First-principles data

We ran r2SCAN on AlAs$_3$O$_9$ (Cc) (remark: signs depend on the cell's orientation) and found that its Pockels coefficient r$_{51}$ is -0.32 pm/V, its Pockels coefficient r$_{53}$ is -0.28 pm/V, its Pockels coefficient r$_{62}$ is -0.07 pm/V and its Pockels coefficient r$_{21}$ is -0.01 pm/V.

We ran r2SCAN on SrAg$_2$GeS$_4$ (I222) (remark: signs depend on the cell's orientation) and found that its Pockels coefficient r$_{52}$ is -3.56 pm/V, its Pockels coefficient r$_{41}$ is -2.58 pm/V and its Pockels coefficient r$_{63}$ is -1.94 pm/V.

When Se2S (C2) is calculated with r2SCAN and r2SCAN+rVV10 (remark: signs depend on the cell's orientation), the Pockels coefficient r$_{52}$ is 0.74 pm/V and the Pockels coefficient r$_{41}$ is 0.74 pm/V.

When SrCa(CO3)2 (Pmc21) is calculated with r2SCAN (remark: signs depend on the cell's orientation), the Pockels coefficient r$_{23}$ is -1.44 pm/V, the Pockels coefficient r$_{42}$ is -1.18 pm/V, the Pockels coefficient r$_{13}$ is 1.02 pm/V, the Pockels coefficient r$_{51}$ is 0.98 pm/V and the Pockels coefficient r$_{33}$ is 0.14 pm/V.

When MgZn$_3$Te$_4$ (I-42m) is calculated with r2SCAN and r2SCAN+rVV10 (remark: signs depend on the cell's orientation), the Pockels coefficient r$_{63}$ is 3.18 pm/V and the Pockels coefficient r$_{41}$ is 3.15 pm/V.

We ran r2SCAN on SrHfSi3O9 (#188) (remark: signs depend on the cell's orientation) and found that its Pockels coefficient r$_{22}$ is -0.89 pm/V.

We ran r2SCAN on CaHfO$_3$ (calcium hafnate) (P4mm) (remark: signs depend on the cell's orientation) and found that its Pockels coefficient r$_{51}$ is -16.5 pm/V, its Pockels coefficient r$_{33}$ is -4.92 pm/V and its Pockels coefficient r$_{13}$ is -3.72 pm/V.

We ran r2SCAN on BaZrGe$_2$O$_7$ (C2) (remark: signs depend on the cell's orientation) and found that its Pockels coefficient r$_{61}$ is 0.30 pm/V and its Pockels coefficient r$_{63}$ is 0.28 pm/V.

We ran r2SCAN on MgS (magnesium sulphide) (R3m) (remark: signs depend on the cell's orientation) and found that its Pockels coefficient r$_{33}$ is 1.13 pm/V, its Pockels coefficient r$_{13}$ is -0.28 pm/V, its Pockels coefficient r$_{51}$ is -0.22 pm/V and its Pockels coefficient r$_{22}$ is 0.08 pm/V.